[DFT-PBEsol] WV₂C₃ (P6̄2c): cell volume V = 114.1 Å³, number of formula units Z = 2
[PET-MAD-S 1.6+D3(BJ) (machine-learned potential)] Sn₂S₃Se (P1̄): cell volume V = 287.1 Å³, number of formula units Z = 2
[DFT-r2SCAN] PtCo₂Sc (P4mm): cell volume V (Z = 5) = 293.0 Å³, volume per atom = 14.65 Å³
[WC] TlGeSbCl₆ (P312): cell volume V = 278.6 Å³, number of formula units Z = 1, volume per atom = 30.96 Å³
[DFT-r2SCAN] Cd₄NaP₃ (R3̄m): cell volume V (hexagonal axes) = 547.2 Å³, number of atoms in the cell = 24, volume per atom = 22.80 Å³
[DFT-PBEsol] chalcopyrite FeAgSe₂: cell volume V (16 atoms) = 361.5 Å³
[r2SCANh] BaLu2S4 (Pnma): cell volume V (Z = 4) = 689.9 Å³
[DFT-r2SCAN] BiSmTe (P4/nmm): cell volume V (6 atoms) = 185.6 Å³
[r2SCAN+rVV10] Ac₂KAsTe₂ (P3̄m1): cell volume V = 227.1 Å³, number of formula units Z = 1
[PBE+D3(BJ)] MoTaS₄ (R3m): cell volume V (hexagonal axes, Z = 3) = 320.4 Å³
[PBE+D3] beta-plumbic oxide: cell volume V = 89.58 Å³, number of formula units Z = 2
[DFT-r2SCAN] SnTi₃O₇ (P2₁/m): cell volume V (22 atoms) = 264.0 Å³, volume per atom = 12.00 Å³
[r2SCAN+U+rVV10] TiBr₂F (Immm): cell volume V (Z = 2) = 185.5 Å³
[DFT-PBEsol] ScGe₃O₆H₃ (R3m): cell volume V (hexagonal axes) = 523.6 Å³, number of atoms in the cell = 39, volume per atom = 13.42 Å³
[SevenNet-l3i5 (machine-learned potential)] CuPt-ordered Ga₂PAs (R3m): cell volume V (hexagonal axes) = 265.6 Å³, number of formula units Z = 3
[r2SCAN+U] trinickel tellurate (Ni₃TeO₆) (P1̄): cell volume V (Z = 2) = 220.2 Å³
[DFT-r2SCAN] BaSrBe2Si2 (P-3m1): cell volume V (6 atoms) = 137.9 Å³, volume per atom = 22.98 Å³
[RPBE] CoCu5 (P4/mmm): cell volume V (Z = 1) = 73.44 Å³
[DFT-PBEsol] PbSnNb₁₀ (C2/m): cell volume V = 436.5 Å³, number of atoms in the cell = 24
[r2SCAN+rVV10] IrFrGe (P4/nmm): cell volume V = 167.8 Å³, number of formula units Z = 2
[DFT-PBEsol] Ge₂SeO₃ (P2₁): cell volume V = 217.2 Å³, number of atoms in the cell = 12
[r2SCAN+rVV10] Cs₄OF₂ (Pbam): cell volume V = 396.9 Å³, number of atoms in the cell = 14, volume per atom = 28.35 Å³
[DFT-r2SCAN] Hf₃ScC₄ (Cmmm): cell volume V = 200.3 Å³, number of formula units Z = 2, volume per atom = 12.52 Å³
[DFT-PBE] scandium(III) nitride (ScN) (P6₃/mmc): cell volume V (4 atoms) = 54.34 Å³, volume per atom = 13.58 Å³
[DFT-r2SCAN] Hf2FeCoIr2Ga2 (P-4m2): cell volume V = 118.6 Å³, number of atoms in the cell = 8, volume per atom = 14.83 Å³
[LAK] CsCl-type ScMg: cell volume V (Z = 1) = 47.25 Å³
[DFT-r2SCAN] Li4CoFeS4 (I-4): cell volume V (20 atoms) = 334.8 Å³
[DFT-PBE] TaHfC₂ (P4/mmm): cell volume V (4 atoms) = 47.38 Å³
[DFT-r2SCAN] Mg3AsN (R-3c): cell volume V (hexagonal axes, Z = 6) = 446.4 Å³
[MACE-MPA-0 (machine-learned potential)] Ba₄SiGeTe₄Se₄ (Pm): cell volume V = 498.6 Å³, number of formula units Z = 1
[PET-MAD-S 1.6 (machine-learned potential)] Sc₄YN₅ (I4/m): cell volume V = 239.7 Å³, number of atoms in the cell = 20, volume per atom = 11.99 Å³
[optPBE-vdW] Ta₅Nb₂ (R3̄m): cell volume V (hexagonal axes, Z = 3) = 384.6 Å³, volume per atom = 18.31 Å³